Calculated properties

optB86b-vdW run on V2Ru in P4/mmm finished: unit cell volume = 78.97 Å³, number of formula units Z = 2